Simulation summary

NaBeF3 (sodium trifluoroberyllate) in P-1 | r2SCAN+rVV10 | net magnetic moment per f.u.: 0.00 Bohr magnetons
HfTh2C2Se2 in I4/mmm | r2SCAN | magnetic moment per formula unit: 0.00 μB
Rh2NdP2 in P4/nmm | r2SCAN (remark: 4f moments left out) | magnetic moment: 0.00 μB per formula unit
NdNaSe2 in R-3m | PBEsol (remark: other calculations of this phase find no net moment) | total magnetic moment: 3.0 μB per formula unit
BaAg2S2 in I4/mmm | HSEsol | net magnetic moment: 0.00 μB per formula unit
Ni6TbGe4 in R-3m | r2SCAN (remark: 4f moments left out; the magnetic order is undecided) | total magnetic moment: 1.1 μB per formula unit
cubic perovskite NiTlF3 in Pm-3m | PBEsol (remark: not the ground state) | total magnetic moment per formula unit: 2.0 μB
CrSeF in I41md | PBE | net moment per formula unit: 3.0 μB
NbTiZr6 in I4/mmm | r2SCAN | total magnetic moment: 0.00 μB/formula unit
RbTlHfSe3 in P21/m | r2SCAN+rVV10 | total spin moment: 0.00 μB per formula unit
Cd2Tl2Te3 in Cmc2_1 | r2SCAN+rVV10 | total spin moment per formula unit: 0.00 μB
SnZrO3 in R-3 | r2SCAN+rVV10 | total spin moment: 0.00 μB/formula unit
Cr5As in C2/m | r2SCAN | net magnetic moment per f.u.: 0.00 Bohr magnetons
CrMgCuLiO4 in P2/m | r2SCAN+U (remark: the magnetic order is undecided) | magnetic moment: 2.0 μB/formula unit
K2B4N5H in Pnma | r2SCAN | total magnetic moment: 0.00 μB/formula unit
SnTi2O6 in P-42_1m | r2SCAN+rVV10 | net moment per formula unit: 0.00 μB
AgIr2Cr in P4/mmm | r2SCAN | net moment per formula unit: 1.85 μB
Ca2SrBaTe4 in P6_3/mmc | r2SCAN+rVV10 | total magnetic moment: 0.00 μB per formula unit
MnAg2AuS4 in I-42m | r2SCAN+SOC (remark: another spin order may be lower) | net moment per formula unit: 2.06 μB
Ti3Au2Pb in P4/mmm | r2SCAN (remark: another spin order may be lower) | net moment: 3.98 μB/formula unit
Mn3La4O12 in R-3 | r2SCAN | magnetic moment per formula unit: 0.00 μB
TaBaLiSe4 in I-4 | PBE | magnetic moment: 0.00 μB/formula unit
double perovskite MgBa2TeO6 | HSE06 | magnetic moment: 0.00 μB per formula unit
RuCaBa2O6 in Fm-3m | r2SCAN | total spin moment: 2.0 μB/formula unit
Nb9O25As in I-4 | r2SCAN+rVV10 | total spin moment: 0.00 μB per formula unit
half-Heusler CoZrAs | r2SCAN | total magnetic moment: 0.00 μB per formula unit
NbFeSn2O6 in P4/mmm | WC (remark: another spin order may be lower) | magnetic moment: 3.72 μB per formula unit
Mn4Sb2O9 in P-1 | r2SCAN+U | net moment: 0.00 μB/formula unit
Na2Li3Fe5O10 in P-1 | PBE+U | magnetic moment: 5.0 μB per formula unit
Ti8Sb6Se9S16 in P1 | r2SCAN+rVV10 | magnetic moment: 0.00 μB per formula unit
Ni10HfCa in Pmmm | r2SCAN | net magnetic moment: 3.91 μB per formula unit
Na4SnO4 (sodium orthostannate) in P-42_1c | r2SCAN | magnetic moment: 0.00 μB per formula unit